DFT-r2SCAN gives Ba2PdZn3Ge4 (space group P-4m2) a V_zz(Ba) of -2.30 ×10²¹ V/m², a (V_xx − V_yy)/V_zz at the Ba site of 0.12, an absolute value of the nuclear quadrupole coupling constant of barium of 13.1 MHz, a highest Ba NQR frequency of 6.58 MHz, a V_zz(Pd) of 1.75 ×10²¹ V/m² and a (V_xx − V_yy)/V_zz at the Pd site of 0.00.